Simulation summary

| crystal | space group | case | method | remark | result |
|---|---|---|---|---|---|
| CdPdSr2 | No. 123 | - | HSE06 | doubtful | average band velocity magnitude at E_F 7.757 10⁵ m/s |
| CGaNbZr | No. 187 | - | r²SCAN | - | B_0 164 GPa |
| Fe2IrSi | P4mm | - | r²SCAN | - | volume-normalised absorption cross-section of a small spherical particle in water over 400–700 nm 13 μm²/μm³; volume-normalised absorption cross-section of a small spherical particle in water over 700–1350 nm 3.6 μm²/μm³ |
| AgCsN2O6 | No. 12 | hole transport | r2SCAN + spin-orbit coupling | The holes are so heavy that they may hop rather than move in bands, which the calculation assumes | (S²σ/τ)_max at room temperature 9.5 ×10¹⁰ W/(m K² s); (S²σ/τ)_max at T = 600 K 9.3 ×10¹⁰ W/(m K² s); (S²σ/τ)_max at T = 900 K 8.2 ×10¹⁰ W/(m K² s) |
| BaS2Se | No. 113 | - | r2SCAN+rVV10 and r2SCAN | - | band center of the strongest IR absorption 191 1/cm; absolute infrared intensity of the most intense band 177 km/mol; total integrated IR intensity 763 km/mol; highest infrared-active longitudinal optical mode frequency 377 1/cm |
| CdSe5Zn4 | No. 119 | - | r2SCAN shifted to the HSE06 gap | - | refractive index perpendicular to the c axis at 589 nm 2.75; index of refraction for c-polarized light (589 nm) 2.71 |
| CeNdN2 | R-3m | - | r²SCAN | - | reflectance at 450 nm 24 %; reflectance at 550 nm 23 %; reflectance at 633 nm 37 %; reflectance at 650 nm 37 % |
| Ca4O5Zn | No. 79 | neutral vacant O site, site 2a at 0 0 0.04, O-rich | r²SCAN | - | defect formation energy without geometry optimisation 6.02 eV; Δμ_tot 0.0 μB |